r²SCAN+rVV10 run on Rb2AgFeBr6 (space group I4/m) finished: ρ_calc = 4.55 g/cc, signed distance to the hull of all other phases (positive above) = 7 meV/atom, E_coh = 3.06 eV atom⁻¹
r²SCAN+rVV10 run on α-gallium oxide finished: ρ_calc = 6.50 g/cc, signed distance to the hull of all other phases (positive above) = 7 meV/atom, E_coh = 5.06 eV atom⁻¹; vs measured: density 6.44 g/cm³ (α, X-ray density); Ga2O3 (C2/m): cohesive energy 4.94 eV per atom (heats of formation)
r²SCAN+rVV10 run on U(BO3)2 (space group C2/m) finished: ρ_calc = 4.79 g/cc, E_coh = 6.70 eV atom⁻¹; vs measured: U(BO3)2 (C2/c): density 5.1 g/cm³ (calculated from X-ray cell, X-ray diffraction)
PBEsol run on ThC2 (thorium dicarbide) (space group P3_121) finished: ρ_calc = 9.44 g/cc, DOS at the Fermi level = 0.38 per eV per atom; vs measured: ThC2 (monoclinic, C2/c): density 9 g/cm³ (298 K)
r2SCAN run on Rh6BeAs4 (space group P-6m2) finished: ρ_calc = 9.25 g/cc, signed distance to the hull of all other phases (positive above) = 94 meV/atom, E_coh = 4.83 eV atom⁻¹, DOS at the Fermi level = 0.42 per eV per atom
r2SCAN run on PaIr3B2 (space group P6/mmm) finished: ρ_calc = 16.92 g/cc, signed distance to the hull of all other phases (positive above) = -38 meV/atom, E_coh = 7.37 eV atom⁻¹, DOS at the Fermi level = 0.26 per eV per atom
r²SCAN+rVV10 run on VN3S2Cl2 (space group P-1) finished: ρ_calc = 2.52 g/cc, signed distance to the hull of all other phases (positive above) = 323 meV/atom, E_coh = 3.91 eV atom⁻¹
r2SCAN run on CaRhIn2 (space group Cmcm) finished: ρ_calc = 6.96 g/cc, signed distance to the hull of all other phases (positive above) = -34 meV/atom, E_coh = 3.71 eV atom⁻¹, DOS at the Fermi level = 0.46 per eV per atom
PBE run on ZnBeO2 (space group Pna2_1) finished: ρ_calc = 4.75 g/cc, signed distance to the hull of all other phases (positive above) = 33 meV/atom, E_coh = 4.82 eV atom⁻¹
PBE run on Li6AlN3 (space group C2/m) finished: ρ_calc = 2.07 g/cc, signed distance to the hull of all other phases (positive above) = 110 meV/atom, E_coh = 3.44 eV atom⁻¹
r2SCAN run on Mn2NiSi6 (space group Cmmm) finished: ρ_calc = 4.91 g/cc, signed distance to the hull of all other phases (positive above) = 53 meV/atom, E_coh = 4.56 eV atom⁻¹, DOS at the Fermi level = 0.39 per eV per atom
r²SCAN+rVV10 run on SrZrN2 (space group P6_3/mmc) finished: ρ_calc = 5.98 g/cc, signed distance to the hull of all other phases (positive above) = -101 meV/atom, E_coh = 6.02 eV atom⁻¹
r2SCAN run on TcSb (space group P6_3/mmc) finished: ρ_calc = 9.12 g/cc, E_coh = 4.31 eV atom⁻¹, DOS at the Fermi level = 0.65 per eV per atom
r2SCAN run on SrP2N4 (space group P6_322) finished: ρ_calc = 3.93 g/cc, E_coh = 4.96 eV atom⁻¹
r2SCAN run on SrZnNBr (space group Cmcm) finished: ρ_calc = 4.10 g/cc, signed distance to the hull of all other phases (positive above) = -32 meV/atom, E_coh = 3.55 eV atom⁻¹
r2SCAN run on RbMg2Mn2As3 (space group P4mm) finished: ρ_calc = 3.97 g/cc, signed distance to the hull of all other phases (positive above) = -7 meV/atom, E_coh = 3.08 eV atom⁻¹
r²SCAN+rVV10 run on rhombohedral lead phosphate finished: ρ_calc = 7.78 g/cc, signed distance to the hull of all other phases (positive above) = 5 meV/atom, E_coh = 5.12 eV atom⁻¹; vs measured: Pb3(PO4)2 (low-temperature monoclinic, C2/c): density 7.38 g/cm³ (single crystal, directly measured density)
r²SCANh run on NaSr2LaTi4O12 (space group P-42m) finished: ρ_calc = 5.14 g/cc
r2SCAN run on double perovskite LiBa2IO6 finished: ρ_calc = 6.08 g/cc, signed distance to the hull of all other phases (positive above) = -43 meV/atom, E_coh = 4.42 eV atom⁻¹
r2SCAN run on CaAsN (space group Pnma) finished: ρ_calc = 4.18 g/cc, signed distance to the hull of all other phases (positive above) = 163 meV/atom, E_coh = 3.95 eV atom⁻¹
PBE run on monoclinic hafnium oxide (space group P2_1/c), NM calculation finished: ρ_calc = 9.85 g/cc, E_coh = 7.68 eV atom⁻¹; vs measured: HfO2 (monoclinic, P21/c): cohesive energy 7.81 eV per atom (atomization enthalpy at 298 K, thermochemical cycle); HfO2 (monoclinic, baddeleyite type, P21/c): density 10.108 g/cm³ (298 K, X-ray density)
r2SCAN run on MgRu4Si3 (space group P4/mmm) finished: ρ_calc = 8.38 g/cc, signed distance to the hull of all other phases (positive above) = -2 meV/atom, E_coh = 5.69 eV atom⁻¹, DOS at the Fermi level = 0.41 per eV per atom
r2SCAN run on anhydrite-type sodium perchlorate finished: ρ_calc = 2.57 g/cc, signed distance to the hull of all other phases (positive above) = 66 meV/atom, E_coh = 2.94 eV atom⁻¹; vs measured: density 2.52 g/cm³ (298 K), cohesive energy 2.818 eV per atom
r2SCAN run on YPd3Be2 (space group P6/mmm) finished: ρ_calc = 7.90 g/cc, signed distance to the hull of all other phases (positive above) = 9 meV/atom, DOS at the Fermi level = 0.39 per eV per atom